DFT results

Compound & Space group & Theory & Superconducting temperature at other mu star without 4f moments (0.10) [K] & Superconducting temperature at other mu star without 4f moments (0.16) [K] \\
\hline
LiTbCu$_2$P$_2$ & P$\bar{3}$m1 & r2SCAN & 0.00 & 0.00 \\